DFT results

Within optB88-vdW, intermetallic FeCo₃ [Pm3̄m, No. 221] is found to have a unit cell volume (4 atoms) of 43.89 Å³.
cubic perovskite SrTaO₃ [Pm3̄m, No. 221] was studied in PBEsol, where its unit cell volume equals 65.10 Å³, its number of formula units Z equals 1 and its volume per atom equals 13.02 Å³.
Within r2SCAN+rVV10, Ba₂La₈Al₂As₂O₃ [I4/mmm, No. 139] is found to have a unit cell volume of 911.2 Å³ and a number of atoms in the cell of 34.
Within r2SCAN+SOC, GeNbSi₂C₃Sn [Cm, No. 8] is found to have a unit cell volume (Z = 2) of 244.2 Å³.
Mg3CrS4 [Pm-3m] was studied in PBE, where its unit cell volume equals 139.4 Å³ and its number of formula units Z equals 1.
lutetium bismuth aluminum oxide (LuBiAl₂O₆) [R3, No. 146] was studied in PBE, where its unit cell volume (hexagonal axes) equals 326.2 Å³, its number of atoms in the cell equals 30 and its volume per atom equals 10.87 Å³.
Within PBE, yttrium platinum silicide (YPt₂Si) [Cmcm, No. 63] is found to have a unit cell volume of 300.5 Å³, a number of formula units Z of 4 and a volume per atom of 18.78 Å³.
BaMnCoP2 [I-4m2] was studied in PBEsol, where its unit cell volume equals 173.5 Å³ and its number of atoms in the cell equals 10.
Within PBE, CuPSe2 [R3m] is found to have a unit cell volume (hexagonal axes) of 269.6 Å³ and a number of atoms in the cell of 12.
zirconium oxide (ZrO₂) [P4₂/nmc, No. 137] was studied in PBE (remark: doubtful), where its unit cell volume equals 69.27 Å³ and its number of atoms in the cell equals 6.
ScNi2Cu4 [I4/mmm] was studied in r2SCAN, where its unit cell volume (Z = 2) equals 175.7 Å³.
Mn2Rh3Sb [P-3m1] was studied in PBEsol, where its unit cell volume equals 87.46 Å³ and its number of formula units Z equals 1.
Within LAK, AlInB₂O₆ [R3̄, No. 148] is found to have a unit cell volume (hexagonal axes) of 278.6 Å³ and a number of formula units Z of 3.
Within GFN1-xTB (tight binding), ordered InAs₀.₂₅P₀.₇₅ [Pm3̄m, No. 221] is found to have a unit cell volume of 158.6 Å³ and a number of atoms in the cell of 8.
ZnGeN₂ [P6̄m2, No. 187] was studied in optB88-vdW, where its unit cell volume equals 54.68 Å³ and its number of atoms in the cell equals 4.
GeAsTe [R3̄m, No. 166] was studied in vdW-DF3-opt2, where its unit cell volume (hexagonal axes, 18 atoms) equals 493.9 Å³.
PtPdV₆Si₃Ge [Pm, No. 6] was studied in PET-OMat-S (machine-learned potential), where its unit cell volume (12 atoms) equals 165.9 Å³.
Within r2SCAN+rVV10, RbNa2ScI6 [R3] is found to have a unit cell volume (hexagonal axes) of 1194 Å³ and a number of formula units Z of 3.
ZrNBr [I-4m2] was studied in r2SCAN+rVV10, where its unit cell volume (12 atoms) equals 257.5 Å³ and its volume per atom equals 21.46 Å³.
Within MACE-MPA-0 (machine-learned potential), intermetallic Mn₂HgCd [Fm3̄m, No. 225] is found to have a unit cell volume of 286.7 Å³, a number of formula units Z of 4 and a volume per atom of 17.92 Å³.
Within PET-OMAD-S (machine-learned potential), PdSe [P63/mmc] is found to have a unit cell volume of 71.05 Å³ and a number of formula units Z of 2.
Within r2SCAN, PtAu2Sn4 [C2/m] is found to have a unit cell volume (14 atoms) of 323.0 Å³.
hexagonal GaInO3 [P63/mmc] was studied in r2SCAN, where its unit cell volume (10 atoms) equals 115.0 Å³.
scandium nickel antimonide (Sc₂NiSb) [Amm2, No. 38] was studied in r2SCAN, where its unit cell volume (8 atoms) equals 160.7 Å³ and its volume per atom equals 20.09 Å³.